DFT results

crystal  symmetry  system  functional  remark  result  experiment
GeHfS  I4/mmm, #139  -  r2SCAN  -  5d orbital population per Hf atom (occupied states) 2.9; 4s orbital population per Ge atom (occupied states) 1.3; EF-referenced center of mass of the occupied Ge 4s partial DOS -9.72 eV; 4p orbital population per Ge atom (occupied states) 2.9; EF-referenced center of mass of the occupied Ge 4p partial DOS -4.57 eV; 3p orbital population per S atom (occupied states) 4.6  -
hexagonal Al2CaO4  -  temperature: 300, mass of: Ca, mass: 87.6  Boltzmann equation in r2SCAN, with Ca's mass set to 87.6  -  Tr(κph)/3 at room temperature from the phonon Boltzmann equation at the r2SCAN level, with one atomic species assigned a different mass 2.02 W/(m K); isotopically pure average lattice thermal conductivity at room temperature (r2SCAN, BTE, one element's mass changed) 2.05 W/(m K); mean phonon Γ/ω at room temperature (r2SCAN BTE, atomic mass of one species altered) 2.22 %; wave-like tunneling fraction of the lattice thermal conductivity at room temperature from the Boltzmann transport equation in r2SCAN with the mass of one element altered 33.70 %; 4-phonon to total scattering rate ratio τ_4ph⁻¹/τ_tot⁻¹ for heat-carrying modes with one element's mass rescaled (phonon BTE, r2SCAN, 300 K) 14.1 %; Λ50 at room temperature (phonon BTE, r2SCAN, mass of one element changed) 11.6 nm  -
Ag2CdGeSe2Te2  C2, #5  -  r2SCAN + spin-orbit coupling  The undoped crystal's own electrons and holes change the coefficient by 10 μV/K or more up to 10¹⁹ per cm³ at 600 K and up to 10²⁰ at 900 K, and the second set's often at heavier doping and lower temperature too. Those values, of which some even have their sign reversed, hang on the gap, and on giving electrons and holes the same relaxation time. r2SCAN usually makes a gap too narrow. HSE06 gives these bands a gap of 0.67 eV  S (undoped, τ ∝ 1/DOS, 300 K) -432 uV/K; S (undoped, τ ∝ 1/DOS, 600 K) -209 uV/K; S (undoped, τ ∝ 1/DOS, 900 K) -137 uV/K  -
CdNi5P  P4/mmm, #123  at the lattice parameters of Ni5InP  PBEsol  -  bulk modulus 185 GPa  -
Mg2NF(001) [I41/amd]/NdN(100) [Fm-3m]  -  -  r2SCAN+rVV10 with HSE06 band edges  4f levels left out  valence-band edge of Mg2NF above that of NdN -1.20 eV; conduction-band edge of Mg2NF above that of NdN 1.98 eV  -
Ho(SeO3)Cl  Pnma  -  r2SCAN  4f levels left out  formation energy relative to the convex hull 0.0 meV atom⁻¹; density 4.95 g/cm^3  -
Nb2Re2S7Te  Pm, #6  +1% [010] uniaxial strain  HLE17  doubtful: the gap is so narrow that the bands may be inverted  effective mass of electrons 4.84 m_0  -
O7SnV2  Pa-3, #205  -  r2SCAN+rVV10  -  density 3.31 g/cm^3; signed distance to the hull of all other phases (positive above) 35 meV atom⁻¹; E_coh 5.63 eV atom⁻¹  -
GaPd9Ta2  P4/mmm, #123  -  r2SCAN  -  average Bader volume of Ta 12.9 Å3; average Bader volume of Pd 15.8 Å3; average Bader volume of Ga 12.8 Å3  -
Ba3S2Se5Th  Imm2, #44  V_Th center  HSE06  further charges may be stable  ε(+1/0) − Ev 0.65 eV; Ec − ε(+1/0) 1.83 eV; ε(0/−2) − Ev 1.15 eV; Ec − ε(0/−2) 1.33 eV; ε(−2/−4) − Ev 1.75 eV; Ec − ε(−2/−4) 0.73 eV  -
C10H12F2O2S  P21, #4  -  r2SCAN+rVV10  -  elastic tensor component C44 10.1 GPa; elastic tensor component C55 6.9 GPa; elastic tensor component C66 7.1 GPa; elastic tensor component C15 2.7 GPa; elastic tensor component C25 -0.7 GPa; elastic tensor component C35 6.0 GPa  -
m-O2Zr  -  Ge_Zr–Ti_Zr center  PBE0  the host may rearrange around Ge_Zr–Ti_Zr(+2)  ε(+2/+1) − Ev 0.73 eV  -
Li5Pt  C2/m, #12  at the lattice parameters of PtAu5  PBEsol  -  density of states within about 0.2 eV of the Fermi energy 0.405 states/eV per atom  -
As2La4N2Se  C2/m, #12  -  r2SCAN+rVV10  -  N quadrupolar coupling magnitude 0.365 MHz; highest ν_NQR(N) 0.333 MHz; electric field gradient Vzz at Se 1.72 ×10²¹ V/m²; EFG asymmetry (Se) 0.86  -
Hf6Ir5Ni  Immm, #71  -  r2SCAN  -  Hf 5d contribution to N(EF) in states per eV per Hf atom 0.51; Ni 3d contribution to N(EF) in states per eV per Ni atom 0.27; Ir 5d contribution to N(EF) in states per eV per Ir atom 0.45  -
Al2CaO6Si  C2/c, #15  -  r2SCAN  -  formation energy -3.24 eV atom⁻¹  formation enthalpy -3306 kJ/mol, or -3.4264 eV/atom (Ca-Tschermak clinopyroxene, 298 K)
Mg8Sn  I4/mmm  -  r2SCAN  -  unscreened plasma energy of the conduction electrons 6.69 eV; minimum unscreened ħω_p over polarizations 6.49 eV; lowest plasmon energy ħω_pl 11.57 eV; quasi-static Q_LSPR (−ε1/ε2) at 633 nm 1.9; total solar absorptance of an opaque surface 15 %; visible light transmission (VLT) through a 10 nm film 19 %  -
MgRu3Y2  P63/mmc, #194  -  r2SCAN  -  interband ε2 at 3 eV 16; interband ε2 at 5 eV 7.2  -
ordered In0.5Al0.5N  P3m1, #156  -0.75% [0001] uniaxial strain  DSH  -  calculated band gap 2.00 eV  In0.5Al0.5N (alloy, wurtzite, P63mc): optical gap 2.56 eV (film, sputtered on sapphire, degenerate n-type 10^20-10^21 cm-3, Burstein-Moss shifted)
C12H18N4O2  C2/c, #15  -  HSE06  -  calculated minimum direct band gap 4.53 eV; calculated band gap in the presence of spin-orbit coupling 4.53 eV  -
LaMg4Rh  Pmma  -  r2SCAN  -  electric field gradient Vzz at La 7.46 ×10²¹ V/m²; EFG asymmetry (La) 0.83; La quadrupolar coupling magnitude 37.2 MHz; highest ν_NQR(La) 7.38 MHz; electric field gradient Vzz at Rh 14.0 ×10²¹ V/m²; EFG asymmetry (Rh) 0.20  -
Cd2F9Fr3Na  P-3m1, #164  -  HSE06  -  calculated band gap 0.00 eV  -
Ca2Pd2Ge  Fdd2  -  r2SCAN + spin-orbit coupling  The undoped crystal's own electrons and holes change the coefficient by 10 μV/K or more up to 10²⁰ per cm³ at 300 K, up to 10²¹ at 600 K and up to 10²¹ at 900 K, and the second set's often at heavier doping and lower temperature too. Those values, of which some even have their sign reversed, hang on the overlap, and on giving electrons and holes the same relaxation time. HSE06 gives these bands no gap  ni at room temperature 4.1e+20 cm⁻³; ni at 600 K 5.3e+20 cm⁻³; ni at 900 K 7.3e+20 cm⁻³  -
ordered Ba0.75Sr0.25O  Cmmm, #65  Pr_Sr center, under the most favorable growth conditions for the defect  r2SCAN with HSE06 band edges  further charges may be stable  formation energy in the +1 charge state with the Fermi level at the valence band maximum -3.38 eV; formation energy in the 0 charge state with the Fermi level at the valence band maximum 0.02 eV  -